Computed values

When the crystalline MoPt/Al2O3 interface is calculated with r2SCAN with HSE06 band edges (remark: a learned potential made the glass; doubtful), the barrier height Φ_Bp is 3.683 eV.
When Cu3Au3Al2 (Pmmm) is calculated with r2SCAN, the Cu-3d N(E_F) per eV per Cu atom is 0.098, the Au-5d N(E_F) per eV per Au atom is 0.084 and the Al-3p N(E_F) per eV per Al atom is 0.41.
When As in place of Si at the interface of C49-TiSi2(010) on Si(001) (1.69×10¹⁴ per cm²) is calculated with r2SCAN (remark: an idealized interface; this method failed its lab check), the n-type Schottky barrier height is 0.47 eV and the hole Schottky barrier height is 0.31 eV.
When electrons in chalcopyrite CuAlS2 (I-42d) is calculated with r2SCAN+SOC, the maximum S²σ/τ at room temperature for abs(S) ≥ 100 μV/K is 7.8 ×10¹⁰ W/(m K² s).
We ran WC on Mo2CrMn3 (R-3m) and found that its density of electronic states g(E) within roughly 0.2 eV on either side of the Fermi level is 1.482 states/eV per atom.
We ran r2SCAN+rVV10 shifted to the HSE06 gap on Fr2TlLaI6 (Fm-3m) and found that its threshold energy for direct absorption of 10 per micrometer is 4.54 eV, its linear absorption coefficient (direct transitions, 589 nm) is 0.00 per μm and its η_max of an ideal 0.5 μm thick solar cell (direct transitions only) is 0.4 %.
When Cr2AlC MAX phase (P63/mmc) is calculated with r2SCAN, the maximum atomic magnetic moment μ_max is 1.32 Bohr magnetons, the volume magnetization μ_0M is 0.00 T, the magnitude of the spin polarization at the Fermi level is 0.00 % and the energy change from FM to the most stable non-FM ordering is -75 meV per magnetic atom.
We ran HSE06 on monoclinic Mn2PdO6 (C2/m) and found that its computed band gap energy E_g of the free-standing monolayer is 3.63 eV.
We ran r2SCAN on rhombohedral Mg4GeSi (R-3m) and found that its hole effective mass m_h* in the (001) plane is 0.36 mₑ and its hole effective mass along the c axis is 0.38 mₑ.
When MgV2O6 (C2/m) is calculated with HSE06+BSE, the lowest direct exciton binding energy is 1.778 eV, the spectral position of the lowest-energy bright exciton is 2.678 eV and the index of refraction n at a wavelength of 589 nm accounting for electron-hole attraction is 2.147.
We ran PBEsol on LiAlI4 (I-4) (-1% biaxial strain in the (100) plane) and found that its computed electronic band gap is 3.51 eV.
We ran r2SCAN+rVV10 with HSE06 band edges on the point defect V_{Ga} in triclinic GaSe2 (P1) (site 1a at 0 0 0) (remark: further charges may be stable) and found that its transition level ε(−/2−) measured from the VBM is 0.55 eV, its transition level ε(−/2−) measured down from the CBM is 1.05 eV, its transition level ε(2−/3−) measured from the VBM is 1.13 eV and its transition level ε(2−/3−) measured down from the CBM is 0.48 eV.
When Na on Sb's site in Na3SbO3 (I-43m) is calculated with r2SCAN with HSE06 band edges (remark: further charges may be stable), the zero-phonon line (ZPL) for hole capture at q = -2 is 2.19 eV, the relaxation energy for hole capture in charge state -2 is 0.58 eV, the mean phonon energy of the q → q + 1 hole-capture transition with q = -2 is 38 meV, the lower bound to the Huang-Rhys S factor for hole capture at a centre in charge state -2 is 15.0, the classical barrier for nonradiative hole capture in charge state -2 is 1.13 eV and the PL band maximum ħω_max for radiative capture of a VBM hole in charge state -2 is 1.61 eV.
We ran r2SCAN+U on tetragonal CdV2O4 (I4_1/a) and found that its average QTAIM charge of Cd is 1.28 e, its average QTAIM charge of V is 1.94 e and its average QTAIM charge of O is -1.29 e.
When HfInS2 (R-3m) is calculated with PET-OMat-S (machine-learned potential), the cell volume per atom is 25.1 Å3/atom.
We ran r2SCAN+U and HSE06 on tetragonal Mg30ZnNiO32 (P4/mmm) and found that its high-frequency dielectric constant ε_∞ is 3.06, its ionic dielectric constant ε_ion is 6.96, its optical index n is 1.75, its optical birefringence is 0.000, its normal-incidence reflectance below the band gap is 0.074 and its α_e is 57.8 Å³ per formula unit.
When a neutral Ag vacancy in Au2Ag (I41/amd) (24-atom cell) is calculated with r2SCAN, the density of electronic states g(E) within roughly 0.4 eV on either side of the Fermi level is 0.294 states/eV per atom.
We ran PBEsol on orthorhombic W2VSi6 (Fmmm) and found that its cell volume per atom is 13.1 Å3/atom.
When the (Si_{Hf}–Sr_{Hf}) defect complex in m-hafnium dioxide is calculated with HSE06 (remark: the host may rearrange around Si_Hf–Sr_Hf(0); the host may rearrange around Sr_Hf(0)), the E_bind (Si_{Hf}[0] + Sr_{Hf}[0] ⇌ (Si_{Hf}-Sr_{Hf})[0], energy released on pairing) is 1.82 eV.
When Mn on Ga's site in AgHg2GaS4 (I-42m) is calculated with r2SCAN with HSE06 band edges (remark: further charges may be stable), the emission linewidth at room temperature for electron capture by the +1 charge state is 0.26 eV.
We ran r2SCAN on Nb4FeRu5 (C2/m) and found that its G is 91.2 GPa, its modulus of elasticity in tension is 242 GPa, its lateral contraction ratio ν is 0.33, its theoretical density is 10.2 g/cm^3, its inverse volume compressibility is 235 GPa and its universal anisotropy index A^U is 0.32.
When the (10-10) surface of Zn2Ti3O8 (P63mc) is calculated with r2SCAN+U, the specific surface energy is 1.18 J m-2.
We ran r2SCAN on Mg3In2 (R-3m) and found that its Drude plasma energy ħΩ_p is 7.77 eV, its √⟨v_F²⟩ is 12.0 ×10⁵ m/s, its product of electrical resistivity ρ and carrier mean free path λ is 10.4 ×10⁻¹⁶ Ω m², its minimum unscreened plasma frequency is 6.94 eV, its maximum plasma frequency is 8.15 eV and its figure of merit ρλ along the optimal transport axis is 9.67 ×10⁻¹⁶ Ω m².
We ran WC on monoclinic MgHfZr (P2/m) (1 + 1 superlattice) and found that its density of electronic states g(E) within roughly 0.4 eV on either side of the Fermi level is 0.770 states/eV per atom.
We ran r2SCAN+U on SrMnSbO6 (P312) and found that its bulk-to-shear modulus ratio is 3.17, its longitudinal wave velocity is 5.46 km s⁻¹, its v_t is 2.57 km s⁻¹, its Debye velocity is 2.90 km s⁻¹, its Debye temperature is 361 K and its theoretical minimum κ_L is 1.0 W/(m·K).
When Ni2AgIn2 (P4/mbm) is calculated with r2SCAN, the absorptive part of the interband relative permittivity at 3 eV is 14 and the absorptive part of the interband relative permittivity at 5 eV is 8.0.
When hexagonal UHg2 (P6/mmm) (+3.6% biaxial strain in the (0001) plane, other dimensions held) is calculated with r2SCAN (remark: doubtful), the lowest zone-center optical phonon frequency (negative if imaginary) is 44.79 1/cm.
We ran r2SCAN+rVV10 with HSE06 band edges on hexagonal TaSi2(0001)/cubic Li2Se(111) (remark: this method failed a lab check: a barrier's change between two metals on one substrate) and found that its barrier height Φ_Bn is 1.34 eV and its barrier height Φ_Bp is 2.33 eV.
When orthorhombic Ag5As (Amm2) is calculated with r2SCAN, the first-neighbor distance r(Ag–Ag) is 2.89 angstrom and the Ag–As nearest-neighbor distance is 2.90 angstrom.
When pyrochlore-type lanthanum zirconium oxide is calculated with PBEsol (remark: doubtful), the hole conductivity effective mass (directional harmonic mean) is 0.802 mₑ.
When the point defect Ge_{B} in tetragonal magnesium boronitride (P4/mmm) (1 in 8) is calculated with r2SCAN (remark: doubtful), the net spin magnetization integrated over the cell is 0.333 Bohr magnetons and the maximum spin magnetic moment on a single atom is 0.154 Bohr magnetons.
We ran r2SCAN on tetragonal MnIrPt6 (I4/mmm) (-1.2% biaxial strain in the (001) plane) and found that its out-of-plane strain ε_⊥ for the (001) orientation is 1.420 %.